Computed values

Task: estimate the r2SCAN result for Ba2O3 [I4_1/amd, tetragonal].
Answer: formation enthalpy -2.35 eV/atom

Task: estimate the OFR2 result for CaRu2C2 [Fddd].
Answer: formation enthalpy -0.16 eV/atom

Q: What does PBEsol give for Ag2Ba [Cmmm, orthorhombic]?
A: The formation enthalpy is -0.24 eV/atom.

Task: estimate the rVV10 result for AgBa2Zn3 [R-3m, rhombohedral] (remark: doubtful: it includes the strain energy of another functional's geometry).
Answer: formation enthalpy -0.18 eV/atom

Q: What does PET-MAD-S 1.6 (machine-learned potential) give for Hf4RhZn [P4/mmm, tetragonal]?
A: The formation enthalpy is -0.43 eV/atom.

Task: estimate the r2SCAN result for MgMnTi2O6 [R3].
Answer: formation enthalpy -3.05 eV/atom

Task: estimate the HSE06 result for TaW3 [Immm, orthorhombic] (remark: doubtful: it includes the strain energy of another functional's geometry).
Answer: formation enthalpy -0.10 eV/atom

Task: estimate the r2SCAN result for CdCs2F6Hg [Fm-3m, cubic].
Answer: formation enthalpy -2.46 eV/atom

Q: What does r2SCAN give for Cu5GeZn [Cmmm, orthorhombic]?
A: The formation enthalpy is 0.06 eV/atom.

Task: estimate the r2SCAN result for Rb2AlF5 [P4/mmm].
Answer: formation enthalpy -3.52 eV/atom

Q: What does r2SCANh give for AlLi5N16Tc8 [C2/m, monoclinic]?
A: The formation enthalpy is -0.48 eV/atom.

Task: estimate the r2SCAN result for Ca2Ge4NiPd3 [P-4m2, tetragonal].
Answer: formation enthalpy -0.63 eV/atom